| Crystal | Symmetry | Theory | Bulk modulus [GPa] |
|---|---|---|---|
| CdLiAsO₄ | Cmcm, no. 63 | r2SCAN+rVV10 | 106 |